DFT results

Formula, Space group, Method, Result
Mo₃Se₃I, "R-3, #148", r2SCAN+rVV10, volume of the conventional unit cell (hexagonal axes) 949.2 Å³; number of formula units Z 6
Ni₃In₇, "Im-3m, #229", r²SCAN, volume of the conventional unit cell 775.6 Å³; number of atoms in the cell 40; volume per atom 19.39 Å³
CdAlGaSe4, C2, r²SCAN, volume of the conventional unit cell 364.7 Å³; number of formula units Z 2; volume per atom 26.05 Å³
Pt₈Sn, "I4/mmm, #139", GGA-PBEsol, volume of the conventional unit cell (18 atoms) 277.9 Å³
Sr3PtN2S2, P21/c, r²SCAN, volume of the conventional unit cell 1493 Å³; number of atoms in the cell 64
NbCrW2Os12, P3m1, MACE-MPA-0 (machine-learned potential), volume of the conventional unit cell 234.7 Å³; number of formula units Z 1; volume per atom 14.67 Å³
antifluorite K₂Te, -, GGA-PBE, volume of the conventional unit cell 556.7 Å³; number of formula units Z 4; volume per atom 46.40 Å³
β-SrCN₂, -, PBE+D3, volume of the conventional unit cell (hexagonal axes) 206.0 Å³; number of atoms in the cell 12